When valence-band holes in Ag2BeSnS4 (I-42m) is calculated with r²SCAN + spin-orbit coupling (remark: The undoped crystal's own electrons and holes change the coefficient by 10 μV/K or more up to 10¹⁹ per cm³ at 900 K, and the second set's often at heavier doping and lower temperature too. Those values, of which some even have their sign reversed, hang on the gap, and on giving electrons and holes the same relaxation time. r2SCAN usually makes a gap too narrow. HSE06 gives these bands a gap of 1.45 eV), the thermoelectric power (TEP) at 900 K with doping of 1e+18 per cubic centimetre is -44 uV/K, the thermoelectric power (TEP) at 900 K with doping of 1e+19 per cubic centimetre is 536 uV/K, the thermoelectric power (TEP) at 900 K with doping of 1e+20 per cubic centimetre is 375 uV/K and the thermoelectric power (TEP) at 900 K with doping of 1e+21 per cubic centimetre is 187 uV/K.

We ran HSE06 + spin-orbit coupling on valence-band holes in HgGeSe (Pmn21) and found that its thermoelectric power (TEP) at 900 K with doping of 1e+18 per cubic centimetre is -83 uV/K, its thermoelectric power (TEP) at 900 K with doping of 1e+19 per cubic centimetre is 152 uV/K, its thermoelectric power (TEP) at 900 K with doping of 1e+20 per cubic centimetre is 275 uV/K and its thermoelectric power (TEP) at 900 K with doping of 1e+21 per cubic centimetre is 116 uV/K.

When electrons in MgCd4S5 (I-4) is calculated with r²SCAN + spin-orbit coupling, the thermoelectric power (TEP) at 900 K with doping of 1e+18 per cubic centimetre is -433 uV/K, the thermoelectric power (TEP) at 900 K with doping of 1e+19 per cubic centimetre is -241 uV/K and the thermoelectric power (TEP) at 900 K with doping of 1e+20 per cubic centimetre is -90 uV/K.

We ran r²SCAN + spin-orbit coupling on conduction electrons in SiSeS (Ima2) and found that its thermoelectric power (TEP) at 900 K with doping of 1e+18 per cubic centimetre is -642 uV/K, its thermoelectric power (TEP) at 900 K with doping of 1e+19 per cubic centimetre is -444 uV/K, its thermoelectric power (TEP) at 900 K with doping of 1e+20 per cubic centimetre is -251 uV/K and its thermoelectric power (TEP) at 900 K with doping of 1e+21 per cubic centimetre is -98 uV/K.

We ran HSE06 + spin-orbit coupling on valence-band holes in HgCdTe2 (Cm) and found that its thermoelectric power (TEP) at 900 K with doping of 1e+18 per cubic centimetre is -9 uV/K, its thermoelectric power (TEP) at 900 K with doping of 1e+19 per cubic centimetre is 374 uV/K, its thermoelectric power (TEP) at 900 K with doping of 1e+20 per cubic centimetre is 211 uV/K and its thermoelectric power (TEP) at 900 K with doping of 1e+21 per cubic centimetre is 76 uV/K.

We ran r²SCAN + spin-orbit coupling on holes in ThNiSn (F-43m) (remark: The undoped crystal's own electrons and holes change the coefficient by 10 μV/K or more up to 10¹⁹ per cm³ at 300 K, up to 10²⁰ at 600 K and up to 10²⁰ at 900 K, and the second set's often at heavier doping and lower temperature too. Those values, of which some even have their sign reversed, hang on the gap, and on giving electrons and holes the same relaxation time. HSE06 gives these bands a gap of 0.20 eV) and found that its thermoelectric power (TEP) at 900 K with doping of 1e+18 per cubic centimetre is -26 uV/K, its thermoelectric power (TEP) at 900 K with doping of 1e+19 per cubic centimetre is -14 uV/K, its thermoelectric power (TEP) at 900 K with doping of 1e+20 per cubic centimetre is 86 uV/K and its thermoelectric power (TEP) at 900 K with doping of 1e+21 per cubic centimetre is 121 uV/K.

We ran r²SCAN + spin-orbit coupling on valence-band holes in Ta2NiS5 (Cmcm) (remark: The undoped crystal's own electrons and holes change the coefficient by 10 μV/K or more up to 10²⁰ per cm³ at 300 K, up to 10²⁰ at 600 K and up to 10²¹ at 900 K, and the second set's often at heavier doping and lower temperature too. Those values, of which some even have their sign reversed, hang on the gap, and on giving electrons and holes the same relaxation time. r2SCAN usually makes a gap too narrow. HSE06 gives these bands a gap of 0.46 eV) and found that its thermoelectric power (TEP) at 900 K with doping of 1e+18 per cubic centimetre is -30 uV/K, its thermoelectric power (TEP) at 900 K with doping of 1e+19 per cubic centimetre is -29 uV/K, its thermoelectric power (TEP) at 900 K with doping of 1e+20 per cubic centimetre is -15 uV/K and its thermoelectric power (TEP) at 900 K with doping of 1e+21 per cubic centimetre is 32 uV/K.

When valence-band holes in Y2SeS2 (Immm) is calculated with r²SCAN + spin-orbit coupling, the thermoelectric power (TEP) at 900 K with doping of 1e+18 per cubic centimetre is 735 uV/K, the thermoelectric power (TEP) at 900 K with doping of 1e+19 per cubic centimetre is 537 uV/K, the thermoelectric power (TEP) at 900 K with doping of 1e+20 per cubic centimetre is 342 uV/K and the thermoelectric power (TEP) at 900 K with doping of 1e+21 per cubic centimetre is 166 uV/K.

When valence-band holes in Hg3BeTe4 (P-43m) is calculated with r²SCAN + spin-orbit coupling (remark: The undoped crystal's own electrons and holes change the coefficient by 10 μV/K or more up to 10¹⁹ per cm³ at 600 K and up to 10¹⁹ at 900 K, and the second set's often at heavier doping and lower temperature too. Those values, of which some even have their sign reversed, hang on the gap, and on giving electrons and holes the same relaxation time. r2SCAN usually makes a gap too narrow. HSE06 gives these bands a gap of 0.63 eV), the thermoelectric power (TEP) at 900 K with doping of 1e+18 per cubic centimetre is -111 uV/K, the thermoelectric power (TEP) at 900 K with doping of 1e+19 per cubic centimetre is 204 uV/K, the thermoelectric power (TEP) at 900 K with doping of 1e+20 per cubic centimetre is 251 uV/K and the thermoelectric power (TEP) at 900 K with doping of 1e+21 per cubic centimetre is 106 uV/K.

When electrons in Li2BaMg(PO4)2 (P-3) is calculated with r²SCAN + spin-orbit coupling, the thermoelectric power (TEP) at 900 K with doping of 1e+18 per cubic centimetre is -661 uV/K, the thermoelectric power (TEP) at 900 K with doping of 1e+19 per cubic centimetre is -465 uV/K, the thermoelectric power (TEP) at 900 K with doping of 1e+20 per cubic centimetre is -286 uV/K and the thermoelectric power (TEP) at 900 K with doping of 1e+21 per cubic centimetre is -148 uV/K.

We ran r²SCAN + spin-orbit coupling on conduction electrons in K2NaGaP2 (Ibam) and found that its thermoelectric power (TEP) at 900 K with doping of 1e+18 per cubic centimetre is -735 uV/K, its thermoelectric power (TEP) at 900 K with doping of 1e+19 per cubic centimetre is -537 uV/K, its thermoelectric power (TEP) at 900 K with doping of 1e+20 per cubic centimetre is -342 uV/K and its thermoelectric power (TEP) at 900 K with doping of 1e+21 per cubic centimetre is -163 uV/K.

When conduction electrons in LaYCu2O2S2 (P4mm) is calculated with HSE06 + spin-orbit coupling, the thermoelectric power (TEP) at 900 K with doping of 1e+18 per cubic centimetre is -544 uV/K and the thermoelectric power (TEP) at 900 K with doping of 1e+19 per cubic centimetre is -348 uV/K.